Boltzmann equation in r2SCAN+U predicts that Ni₄ZnO₅ (C2/m, No. 12) (remark: without scattering by spins) has a lattice thermal conductivity anisotropy κ_max/κ_min at 300 K (r2SCAN+U, BTE) of 1.50, a lattice thermal conductivity along the least conductive direction at 300 K (BTE, r2SCAN+U) of 15.21 W m-1 K-1 and an average lattice thermal conductivity at 300 K from the Boltzmann transport equation with r2SCAN+U of 19.30 W m-1 K-1.

Boltzmann equation in r2SCAN+U gives Ti₂NiO₅ (C2/c, No. 15) (remark: without scattering by spins) a lattice thermal conductivity anisotropy κ_max/κ_min at 300 K (r2SCAN+U, BTE) of 1.16, a lattice thermal conductivity along the least conductive direction at 300 K (BTE, r2SCAN+U) of 8.14 W m-1 K-1, an average lattice thermal conductivity at 300 K from the Boltzmann transport equation with r2SCAN+U of 8.66 W m-1 K-1 and a r2SCAN+U direction-averaged lattice thermal conductivity κ_L for 50 nm grains at 300 K of 4.9 W m-1 K-1.

Boltzmann equation in r2SCAN+U gives V₂SiO₄ (Fd3̄m, No. 227) (remark: without scattering by spins) a lattice thermal conductivity anisotropy κ_max/κ_min at 300 K (r2SCAN+U, BTE) of 1.00, a lattice thermal conductivity along the least conductive direction at 300 K (BTE, r2SCAN+U) of 39.59 W m-1 K-1 and an average κ_lat (r2SCAN+U, 300 K) of 39.6 W m-1 K-1.